DFT results

crystal, symmetry, case, method, result, experiment
AlGdO3, "R-3c, no. 167", -, PBEsol+U+D4, net magnetization 1.4 μB per atom, -
TiCrCeO6, "P4_2nm, no. 102", -, r2SCAN+SOC, magnetization due to electron spin 0.22 T, -
LiCuMnCl4, Imma, -, r2SCAN+U, net magnetization 0.0 μB per atom, -
ordered Mg0.5Zn0.5S, "Pmc2_1, no. 26", S_i defect, r2SCAN with HSE06 band edges, number of unpaired electrons in the +2 charge state 0.00; number of unpaired electrons in the +1 charge state 1; number of unpaired electrons in the 0 charge state 0.00; number of unpaired electrons in the -2 charge state 0.00, -
LaCoGe, P4/nmm, -1.5% biaxial strain in the (001) plane, HSE06, computed electronic band gap 0.0 eV, -
WZnO4, "F-43m, no. 216", -, HSE06, computed minimum vertical gap between the valence and conduction bands 6.67 eV; computed energy gap including spin-orbit interaction 6.66 eV; mass per unit volume 3.35 g/cm3; energy relative to competing phases -31 meV per atom, "WZnO4 (sanmartinite (wolframite type), P2/c): density 7.872 g/cm³ (298 K, X-ray density, X-ray diffraction)"
Cr2SrF6, "C2/m, no. 12", -, r2SCAN+U, V_zz(Sr) 3.87 ×10²¹ V/m²; Sr quadrupolar asymmetry parameter η_Q 0.65; magnitude of e²qQ/h at the Sr site 28.6 MHz; maximum strontium nuclear quadrupole resonance (NQR) frequency 4.59 MHz; V_zz(Cr) -4.90 ×10²¹ V/m²; Cr quadrupolar asymmetry parameter η_Q 0.17, -
Ga4B2N4AsP, "Cm, no. 8", -, BLYP+D3(BJ), computed lowest direct bandgap 1.189 eV, -
Al3Au2RhZr2Hf, "Amm2, no. 38", -, r2SCAN, DOS at E_F with SOC 0.44 per eV per atom, -
SnCrGeO6, "P4_2nm, no. 102", -, r2SCAN+U, mean atoms-in-molecules (AIM) basin volume for Cr 6.9 Å^3; mean atoms-in-molecules (AIM) basin volume for Sn 9.6 Å^3; mean atoms-in-molecules (AIM) basin volume for Ge 6.2 Å^3; mean atoms-in-molecules (AIM) basin volume for O 11.6 Å^3, -
BaP8(100) surface, "P-1, no. 2", "top layer P, then P, from the bulk band edges", r2SCAN, VBM depth below vacuum 4.7 eV, -
MoCu6O8, "Pm-3, no. 200", -, HSE06, magnitude of the largest Mo magnetic moment within atomic spheres 1.26 μB; magnitude of the largest Cu magnetic moment within atomic spheres 0.69 μB; magnitude of the largest O magnetic moment within atomic spheres 0.19 μB, -
marrite (PbAgAsS3), -, -, r2SCAN shifted to the HSE06 gap, computed onset energy in excess of the band gap E_g 0.22 eV; absorption threshold for vertical transitions at α = 10 μm⁻¹ 2.65 eV; optical absorption coefficient for vertical transitions at a wavelength of 589 nm 0.24 per μm; ideal solar conversion efficiency of a 0.5 micron thick PV cell without phonon-assisted absorption 16.8 %, -
InSbS4, "P2/m, no. 10", "two-dimensional crystal, 2-layer", rev-vdW-DF2, cleaving energy 0.3 J/m², -
C6H8CoO4, C2/c, "neutral H vacancy, site 8f at 0.23 0.2 0.28, H-rich", r2SCAN+rVV10, E_form 2.1 eV, -
GaInZnO4, "Cmcm, no. 63", "H_i defect, in the growth regime where the defect forms most readily", r2SCAN with HSE06 band edges, midgap formation energy -0.73 eV, -
Mg2Co3Ga5, C2/c, -, r2SCAN, average partial charge on magnesium by Bader partitioning 1.58 e; average partial charge on cobalt by Bader partitioning -0.74 e; average partial charge on gallium by Bader partitioning -0.19 e, -
ordered Hf0.75Zr0.25C, "Pm-3m, no. 221", -, PBEsol, mass per unit volume 11.34 g/cm3; energy relative to competing phases 3 meV per atom; total density of states (TDOS) at E_F 0.14 per eV per atom, -
WAl2Sr3O9, "P-3m1, no. 164", CB electrons, HSE06+SOC, (PF/τ)_max (300 K) 19 ×10¹⁰ W/(m K² s); (PF/τ)_max (600 K) 37 ×10¹⁰ W/(m K² s); (PF/τ)_max (900 K) 45 ×10¹⁰ W/(m K² s), -
YMg4, I4/m, -, r2SCAN, elastic stiffness constant C11 64.5 GPa; elastic stiffness constant C12 28.2 GPa; elastic stiffness constant C13 24.8 GPa; elastic stiffness constant C33 77.7 GPa; elastic stiffness constant C44 27.5 GPa; elastic stiffness constant C66 27.6 GPa, -
"tetragonal CoSn2 (101) grown on rhombohedral LaAlO3 (11-20), coincidence cell 3", -, -, r2SCAN+rVV10, shortest interatomic distance across the interface 1.98 angstrom; interfacial dipole shift 0.466 eV, -
TiAlSb, I4/mmm, -, r2SCAN, volume 19 Å³ per atom, -
Ta4Ag3Al4C2, P-3m1, -, "r2SCAN, quasi-harmonic to first order", thermal expansion coefficient along the c axis at 300 K calculated with r2SCAN 10.9 10⁻⁶/K, -
pure-silica chabazite (SiO2), R-3m, -, r2SCAN, modulus of rigidity 16.1 GPa; Young's modulus 44.7 GPa; transverse contraction ratio 0.39; mass per unit volume 1.51 g/cm3; bulk modulus B 64.5 GPa; universal anisotropic index 1.7, "SiO2 (amorphous): Young's modulus 73 GPa (bulk), Poisson's ratio 0.17; SiO2 (amorphous, fused quartz): shear modulus 31 GPa (293 K); SiO2 (amorphous, fused silica): bulk modulus 38 GPa; SiO2 (phase not stated): density 2.65 g/cm³ (crystalline)"
GaBaGeH, "P3m1, no. 156", -, HSE06+SOC, relaxation-time-normalized electrical conductivity of the undoped crystal parallel to the a axis at 600 K 0.0019 ×10¹⁸ per Ω m s; relaxation-time-normalized electrical conductivity of the undoped crystal parallel to the a axis at 900 K 0.063 ×10¹⁸ per Ω m s; intrinsic c-axis conductivity per unit relaxation time (σ_c/τ) at T = 600 K 0.00041 ×10¹⁸ per Ω m s; intrinsic c-axis conductivity per unit relaxation time (σ_c/τ) at T = 900 K 0.016 ×10¹⁸ per Ω m s, -
Sc2CHF, "P3m1, no. 156", -, "diffusion Monte Carlo on cohesion (with LDA's fixed nodes, against r2SCAN+rVV10)", cohesive energy correction ΔE_coh from diffusion quantum Monte Carlo -0.32 eV/atom, -
TiPbO3, "P2_1/m, no. 11", at T = 300 K, r2SCAN, "κ-weighted median phonon group velocity for transport along the most conductive direction 1.9 km s⁻¹; median τ_ph (heat carriers, highest-κ direction) 2.6 ps", -
Au7Pt(111) surface, "Fm-3m, no. 225", -, RPBE, hydrogen adsorption energy calculated with the RPBE functional -0.22 eV; CO adsorption energy (RPBE) -1.36 eV; H adsorption energy minus CO adsorption energy (RPBE) 1.14 eV, -
Co5Y, "P6/mmm, no. 191", -, r2SCAN, mass per unit volume 7.71 g/cm3; energy relative to competing phases 24 meV per atom; cohesive energy of the solid 4.70 eV/atom, density 7.59 g/cm³ (hexagonal)
Au2Cs2P2S6, "C2/m, no. 12", -, r2SCAN+rVV10 shifted to the HSE06 gap, n(0) 2.23; high-frequency dielectric constant 4.96; index of refraction at 589 nm 2.33; double refraction at long wavelengths 0.136; birefringence value (Δn) at λ = 589 nm 0.160; absorption threshold for vertical transitions at α = 1 μm⁻¹ 3.19 eV, -
RuCsF5, "C2/c, no. 15", -, r2SCAN shifted to the HSE06 gap, n(0) 1.66; high-frequency dielectric constant 2.77; index of refraction at 589 nm 1.73; double refraction at long wavelengths 0.129; birefringence value (Δn) at λ = 589 nm 0.240; absorption threshold for vertical transitions at α = 1 μm⁻¹ 2.53 eV, -
Th2B2C3, Pnnm, -, r2SCAN, CIELAB lightness 70; a* (CIELAB colour) -5; yellowness (b*) 7; chroma (C*_ab) 9, -